{"formula": "ZrSiO4", "sg": "P-6m2, hexagonal", "xc": "PBEsol", "unit-cell volume (12 atoms) [Å³]": 280.4}
{"formula": "Ti2BC", "sg": "P21/m", "xc": "r2SCAN+rVV10", "unit cell volume (8 atoms) [Å³]": 83.79}
{"formula": "TaO2", "sg": "Pa-3, cubic", "xc": "LDA", "cell volume V [Å³]": 124.5, "number of formula units Z": 4}
{"formula": "Bi4Sc5Te", "sg": "I4/m, tetragonal", "xc": "r2SCAN+rVV10", "volume of the unit cell (Z = 2) [Å³]": 528.8}
{"formula": "SnMnNa2I6", "sg": "R3, rhombohedral", "xc": "LDA", "unit cell volume (hexagonal axes, Z = 3) [Å³]": 1037}
{"formula": "Cs3KSO4Te", "sg": "Pmn21, orthorhombic", "xc": "HSE06", "volume of the conventional unit cell (20 atoms) [Å³]": 589.2}
{"formula": "double perovskite TiLa2MgO6", "xc": "PET-OMat-S (machine-learned potential)", "cell volume (Z = 2) [Å³]": 250.2}
{"formula": "SnGe2SiO8", "sg": "P2, monoclinic", "xc": "PBEsol", "volume of the unit cell [Å³]": 116.1, "number of formula units Z": 1, "volume per atom [Å³]": 9.676}
{"formula": "Al7InN5As2P", "sg": "Pm, monoclinic", "xc": "PBEsol", "conventional cell volume [Å³]": 235.0, "number of atoms in the cell": 16}
{"formula": "ordered Cd0.75Mg0.25Se0.25Te0.75", "sg": "R3m, rhombohedral", "xc": "vdW-DF2", "unit-cell volume (hexagonal axes) [Å³]": 877.8, "number of atoms in the cell": 24}
{"formula": "Ti", "sg": "Im-3m", "xc": "EAM (force field)", "volume of the unit cell [Å³]": 35.67, "number of atoms in the cell": 2, "volume per atom [Å³]": 17.84}
{"formula": "Co3Nb", "sg": "P63mc, hexagonal", "xc": "HSEsol", "cell volume (24 atoms) [Å³]": 304.6}
{"formula": "Mg2CdHg2Te5", "sg": "C2", "xc": "PET-OMAD-S (machine-learned potential)", "unit-cell volume [Å³]": 680.3, "number of atoms in the cell": 20, "volume per atom [Å³]": 34.01}
{"formula": "Ta3YO9", "sg": "Pmc21, orthorhombic", "xc": "r2SCAN", "unit cell volume (Z = 4) [Å³]": 684.8, "volume per atom [Å³]": 13.17}
{"formula": "Sr2La4Sb3N2", "sg": "I4/mmm", "xc": "r2SCAN+rVV10", "volume of the unit cell (Z = 2) [Å³]": 649.9}
{"formula": "LiClO4", "sg": "P21/m, monoclinic", "xc": "r2SCAN+rVV10", "unit cell volume [Å³]": 141.5, "number of atoms in the cell": 12}